{"formula": "Mn₂CrSbN", "sg": "P4/mmm, tetragonal", "xc": "r2SCAN+SOC", "magnetocrystalline anisotropy coefficient [MJ/m³]": -0.80, "magnetocrystalline anisotropy (MCA) [meV per magnetic atom]": -0.12}
{"formula": "In₂FeZr₆", "sg": "P6̄2m, hexagonal", "xc": "r2SCAN+SOC", "magnetocrystalline anisotropy coefficient [MJ/m³]": 0.13, "magnetocrystalline anisotropy (MCA) [meV per magnetic atom]": 0.16}
{"formula": "TaCrLi₄O₆", "sg": "C2, monoclinic", "xc": "r2SCAN+SOC", "magnetocrystalline anisotropy coefficient [MJ/m³]": 0.0076}
{"formula": "CrZnY₂O₆", "sg": "P1̄, triclinic", "xc": "r2SCAN+SOC", "magnetocrystalline anisotropy coefficient [MJ/m³]": 0.051, "magnetocrystalline anisotropy (MCA) [meV per magnetic atom]": 0.035, "spin contribution to the magnetization [T]": 0.21}